Simulation summary

Within optB88-vdW, IrPb in P63/mmc is found to have a unit-cell volume (4 atoms) of 87.26 Å³.

ZnNi3S4 in R-3m was studied in r²SCAN+rVV10, where its unit-cell volume (hexagonal axes, 24 atoms) equals 346.6 Å³.

NiAgPd2Sn2 in P3m1 was studied in PBEsol, where its unit cell volume equals 97.06 Å³ and its number of formula units Z equals 1.

Within r²SCAN, LaReO4(SO4) in I-4m2 is found to have a cell volume V (22 atoms) of 370.3 Å³ and a volume per atom of 16.83 Å³.

Within PET-MAD-S 1.6+D3(BJ) (machine-learned potential), ordered BiSbS0.5Se2.5 in C2/m is found to have a unit cell volume (20 atoms) of 548.0 Å³ and a volume per atom of 27.40 Å³.

Within PBEsol0+SOC, Cu4Zr2Se3S3 in Cm is found to have a cell volume V of 468.9 Å³, a number of formula units Z of 2 and a volume per atom of 19.54 Å³.

Within PBEsol, Sb3Ga2PAs4 in R3m (remark: doubtful: the cells may differ in a second way, such as a distortion that only some of them made, so their differences needn't come from the stated change) is found to have a unit cell volume (hexagonal axes, 30 atoms) of 709.9 Å³.

Within r²SCAN, TiCoRu2Al2 in P-3m1 is found to have a unit-cell volume of 78.42 Å³ and a number of atoms in the cell of 6.

Within PET-OMAD-S (machine-learned potential), Ge7C in P3m1 is found to have a cell volume V of 159.3 Å³ and a number of atoms in the cell of 8.

Na3TiPt4 in I-43m was studied in r²SCAN, where its volume of the unit cell equals 257.3 Å³ and its number of formula units Z equals 2.

MnAc2O4 in I4/mmm was studied in r²SCAN (remark: doubtful), where its cell volume V (Z = 2) equals 212.7 Å³.

La4Ga3 in R-3 was studied in r²SCAN, where its unit cell volume (hexagonal axes, 42 atoms) equals 1174 Å³.

Ta3Ru in P4/mmm was studied in r²SCAN, where its volume of the unit cell (4 atoms) equals 67.44 Å³ and its volume per atom equals 16.86 Å³.

Within PET-OMat-S (machine-learned potential), NaCl-type PuSb is found to have a unit cell volume of 244.7 Å³ and a number of atoms in the cell of 8.

Rb2Zn2O3 in P21/c was studied in r²SCAN, where its conventional cell volume (Z = 2) equals 221.1 Å³.

Within r²SCAN, Hf3Co2RhGa3 in P-62m is found to have a conventional cell volume of 140.5 Å³ and a number of atoms in the cell of 9.

Within r²SCAN, Co7Zn4Si in Immm is found to have a unit cell volume of 273.1 Å³, a number of formula units Z of 2 and a volume per atom of 11.38 Å³.

Within mBEEF, ordered Mg0.5Zn1.5Ni in P6/mmm is found to have a unit-cell volume (6 atoms) of 84.26 Å³.

Al2SbBi in P-4m2 was studied in LDA, where its volume of the conventional unit cell equals 118.6 Å³ and its number of atoms in the cell equals 4.

Within MACE-MPA-0 (machine-learned potential), Ba2LaSbO6 in R-3 is found to have a unit cell volume (hexagonal axes, 30 atoms) of 498.2 Å³.

Within r²SCAN, LaZr2N3 in P-3m1 is found to have a cell volume V of 82.32 Å³ and a number of formula units Z of 1.

Rb2AuCl in Fm-3m was studied in LDA, where its unit cell volume (16 atoms) equals 464.8 Å³.

Pb4CdS4Se in R3m was studied in r²SCAN, where its volume of the unit cell (hexagonal axes, Z = 3) equals 775.1 Å³.

Within PET-OMAD-S (machine-learned potential), Rb2TlCl5 in I4mm is found to have a unit cell volume of 532.5 Å³ and a number of formula units Z of 2.

K2SrTa2O7 in I4/mmm was studied in HSE06, where its conventional cell volume (Z = 2) equals 345.6 Å³ and its volume per atom equals 14.40 Å³.

AlYO3 in R-3c was studied in MACE-MPA-0 (machine-learned potential), where its unit-cell volume (hexagonal axes, 30 atoms) equals 311.3 Å³.

Within r²SCAN+rVV10, CsY5Ni4Bi4Te2 in P-3m1 is found to have a volume of the conventional unit cell of 421.4 Å³ and a number of atoms in the cell of 16.

Within r²SCAN, VCo in Pm-3m is found to have a cell volume V (Z = 1) of 24.10 Å³ and a volume per atom of 12.05 Å³.

Within r²SCAN, Ti2TaN2 in I4/mmm is found to have a unit cell volume of 114.2 Å³, a number of atoms in the cell of 10 and a volume per atom of 11.42 Å³.

Within OFR2, WAs2 in Cmc21 is found to have a volume of the unit cell of 203.6 Å³ and a number of atoms in the cell of 12.

ZrPd4AuZn2 in R-3m was studied in PBE, where its conventional cell volume (hexagonal axes, 24 atoms) equals 388.9 Å³.

C12H11CuIN3S2 in P-1 was studied in r²SCAN+rVV10, where its volume of the unit cell equals 748.8 Å³ and its number of atoms in the cell equals 60.